## InTe [#194]
r2SCAN+rVV10 results
unit-cell volume: 119.8 Å³
number of atoms in the cell: 4
volume per atom: 29.96 Å³

## Mg2Cu3Si-type Co3GeMn2
DFT-HSE06 results
unit-cell volume (Z = 2): 161.3 Å³

## Hg2S4SeZn3 [#44]
Stillinger-Weber (force field) results
unit-cell volume (20 atoms): 448.0 Å³
volume per atom: 22.40 Å³

## Cd3HgS2Te2 [#156]
DFT-PBEsol results
unit-cell volume: 235.5 Å³
number of formula units Z: 1
volume per atom: 29.44 Å³